First-principles data

r2SCAN+rVV10 predicts that γ-WO3 has a unit-cell volume (32 atoms) of 410.6 Å³.
SevenNet-0 (machine-learned potential) gives CsLaTl2I6 (space group R3) a unit-cell volume (hexagonal axes) of 1636 Å³ and a number of atoms in the cell of 30.
r2SCAN meta-GGA gives CdNa2S2 (space group Iba2) a unit-cell volume (20 atoms) of 479.2 Å³ and a volume per atom of 23.96 Å³.
r2SCAN meta-GGA gives SnPd4Ca2Si3 (space group P-4m2) a unit-cell volume of 185.5 Å³ and a number of formula units Z of 1.
r2SCAN meta-GGA gives PdV (space group P4/nmm) a unit-cell volume of 56.74 Å³ and a number of formula units Z of 2.
SevenNet-0 (machine-learned potential) gives VTiO4 (space group Pc) a unit-cell volume (Z = 2) of 127.0 Å³.
r2SCAN meta-GGA predicts that InNi7Ca2P3 (space group I-4m2) has a unit-cell volume of 369.5 Å³ and a number of atoms in the cell of 26.
HSE06 hybrid DFT predicts that Co2LaSi (space group R-3m) has a unit-cell volume (hexagonal axes) of 202.0 Å³ and a number of formula units Z of 3.
r2SCAN+rVV10 gives BaAl2Se4 (space group Cccm) a unit-cell volume of 801.4 Å³, a number of formula units Z of 4 and a volume per atom of 28.62 Å³.
OFR2 gives BiIn2Se (space group R-3m) a unit-cell volume (hexagonal axes) of 325.3 Å³, a number of atoms in the cell of 12 and a volume per atom of 27.11 Å³.
revPBE gives WSiC2 (space group P-4m2) a unit-cell volume (4 atoms) of 48.02 Å³.
DFT (PBEsol) gives In2MgSe4 (space group P-42m) a unit-cell volume of 194.9 Å³ and a number of formula units Z of 1.
DFT (PBEsol) predicts that RuBaF6 (space group R-3m) has a unit-cell volume (hexagonal axes) of 343.5 Å³ and a number of formula units Z of 3.
r2SCAN meta-GGA predicts that In2MoTi3 (space group Cmmm) has a unit-cell volume (Z = 2) of 213.6 Å³ and a volume per atom of 17.80 Å³.
r2SCAN+rVV10 gives Sn2BiAgSe4 (space group Cmmm) a unit-cell volume of 409.1 Å³ and a number of atoms in the cell of 16.
r2SCAN meta-GGA gives Mg3K6H4F8 (space group I-4m2) a unit-cell volume of 613.6 Å³, a number of atoms in the cell of 42 and a volume per atom of 14.61 Å³.